{"compound": "Cd3Cl16Zn7", "space_group": "P-1", "method": "r²SCAN+rVV10", "net magnetic moment [μB per formula unit]": 0.00}
{"compound": "CoNi4Pd2Pt", "space_group": "P4/mmm", "method": "DFT (r2SCAN)", "remark": "another spin order may be lower", "net magnetic moment [μB per formula unit]": 6.26}
{"compound": "BaLaO4V", "space_group": "I4mm", "method": "DFT (r2SCAN)", "net magnetic moment [μB per formula unit]": 0.00}
{"compound": "InCrSnF6", "space_group": "P3m1", "method": "r²SCAN+U+rVV10", "net magnetic moment [μB per formula unit]": 3.00}
{"compound": "Ga8Sr2Zn9", "space_group": "R-3m", "method": "DFT (r2SCAN)", "net magnetic moment [μB per formula unit]": 0.00}
{"compound": "K2NiSe4Si", "space_group": "P1", "method": "r²SCAN+rVV10", "net magnetic moment [μB per formula unit]": 0.00}
{"compound": "Li2CuTiO4", "space_group": "I-4m2", "method": "DFT (r2SCAN)", "net magnetic moment [μB per formula unit]": 0.00}
{"compound": "InOTi3", "space_group": "Pm-3m", "method": "DFT (r2SCAN)", "net magnetic moment [μB per formula unit]": 3.07}
{"compound": "FeB-type MnB", "space_group": "Pnma", "method": "revTPSS", "net magnetic moment [μB per formula unit]": 1.85}
{"compound": "BaH6Ir", "space_group": "R-3m", "method": "hybrid DFT (HSE06)", "remark": "another spin order may be lower", "net magnetic moment [μB per formula unit]": 1.00}
{"compound": "AgCuPtS2", "space_group": "I4/mmm", "method": "r²SCAN+rVV10", "net magnetic moment [μB per formula unit]": 0.00}
{"compound": "Ca4CrO12V3", "space_group": "P-1", "method": "DFT (r2SCAN)", "remark": "the magnetic order is undecided", "net magnetic moment [μB per formula unit]": 1.0}
{"compound": "ThCoSi3", "space_group": "I4mm", "method": "r²SCAN+rVV10", "net magnetic moment [μB per formula unit]": 0.00}
{"compound": "As2BeCa", "space_group": "Fmm2", "method": "DFT (r2SCAN)", "net magnetic moment [μB per formula unit]": 0.00}
{"compound": "Br6Cs4In", "space_group": "P4/mnc", "method": "r²SCAN+rVV10", "net magnetic moment [μB per formula unit]": 0.00}
{"compound": "Ba2IP7", "space_group": "P21/m", "method": "DFT (r2SCAN)", "net magnetic moment [μB per formula unit]": 0.00}
{"compound": "NaVN2", "space_group": "P4/nmm", "method": "DFT (r2SCAN)", "net magnetic moment [μB per formula unit]": 0.00}
{"compound": "Mn5RuFe4", "space_group": "P4/mmm", "method": "DFT (PBEsol)", "remark": "another spin order may be lower", "net magnetic moment [μB per formula unit]": 14.95}
{"compound": "BiWO2", "space_group": "R-3m", "method": "r²SCAN+U", "net magnetic moment [μB per formula unit]": 0.00}
{"compound": "Co6Ir", "space_group": "Fm-3m", "method": "DFT (r2SCAN)", "net magnetic moment [μB per formula unit]": 12.08}
{"compound": "Ca2O5Pd2", "space_group": "P21/m", "method": "DFT (r2SCAN)", "net magnetic moment [μB per formula unit]": 0.00}
{"compound": "c-N4Zr3", "space_group": "I-43d", "method": "hybrid DFT (HSE06)", "net magnetic moment [μB per formula unit]": 0.00}
{"compound": "Mn6Co6BP5", "space_group": "Pm", "method": "DFT (r2SCAN)", "net magnetic moment [μB per formula unit]": 20.50}
{"compound": "CuHf4Mn", "space_group": "P4/mmm", "method": "MS-B86bl", "net magnetic moment [μB per formula unit]": 0.00}